Simulation summary

Compound  Space group  Case  Functional  Remark  Result
Ta3SBr7  Cm  Se on Br's site, site 4b at 0.18 0.25 0.27  r2SCAN+rVV10 with HSE06 band edges  -  donor level (0/1+) above Ev 0.03 eV; donor level (0/1+) below Ec 1.55 eV; acceptor level (1-/0) above Ev 0.93 eV; acceptor level (1-/0) below Ec 0.66 eV
hexagonal zinc metatitanate  -  aluminum substituting for titanium  HSE06 hybrid DFT  -  double donor level (1+/2+) above Ev 0.43 eV; double donor level (1+/2+) below Ec 4.45 eV; transition level (1-/1+) above Ev 0.97 eV; transition level (1-/1+) below Ec 3.91 eV
scandium niobium oxide Sc11Nb3O24  P1  niobium-on-scandium antisite, site 1a at 0.18 0.36 0.88  DD-RSH-CAM  further charges may be stable  double donor level (1+/2+) above Ev 4.33 eV; double donor level (1+/2+) below Ec 1.48 eV
PtSi3As2  P1  tin substituting for arsenic, site 1a at 0.44 0.69 0.31  r2SCAN with HSE06 band edges  -  acceptor level (1-/0) above Ev 0.01 eV; acceptor level (1-/0) below Ec 0.75 eV
MgTi2O2(PO4)2  P21/c  titanium-on-magnesium antisite  r2SCAN with HSE06 band edges  further charges may be stable  double donor level (1+/2+) above Ev 3.07 eV; double donor level (1+/2+) below Ec 1.99 eV; donor level (0/1+) above Ev 4.24 eV
monoclinic AlNbO4  C2/m  O vacancy, site 4i at 0.37 0 0.81  r2SCAN with HSE06 band edges  -  double donor level (1+/2+) above Ev 3.25 eV; double donor level (1+/2+) below Ec 1.42 eV
indium selenide InSe3  P1  arsenic substituting for selenium, site 1a at 0.98 0.73 0.35  r2SCAN+rVV10 with HSE06 band edges  further charges may be stable  acceptor level (1-/0) above Ev 0.39 eV; acceptor level (1-/0) below Ec 1.01 eV
AlN (aluminium nitride)  -  boron substituting for aluminum complexed with hafnium substituting for aluminum  PBE0  -  double donor level (1+/2+) above Ev 0.56 eV; donor level (0/1+) above Ev 5.08 eV; acceptor level (1-/0) above Ev 5.43 eV
PbB4O7 (lead tetraborate)  Pmn21  interstitial hydrogen  r2SCAN with HSE06 band edges  -  transition level (1-/1+) above Ev 4.13 eV; transition level (1-/1+) below Ec 1.50 eV
yttrium hafnium oxide Y4Hf3O12  P-1  niobium substituting for hafnium, site 2i at 0.49 0.99 0.75  DD-RSH-CAM  -  donor level (0/1+) above Ev 4.55 eV; donor level (0/1+) below Ec 2.82 eV; acceptor level (1-/0) above Ev 5.55 eV; acceptor level (1-/0) below Ec 1.82 eV; transition level (3-/1-) above Ev 6.28 eV; transition level (3-/1-) below Ec 1.09 eV
wurtzite beryllia  -  lithium substituting for beryllium complexed with lithium substituting for beryllium  PBE0  -  double acceptor level (2-/1-) above Ev 2.52 eV
monoclinic zirconium oxide  P21/c  aluminum substituting for zirconium complexed with hafnium substituting for zirconium  r2SCAN meta-GGA  -  acceptor level (1-/0) above Ev 0.24 eV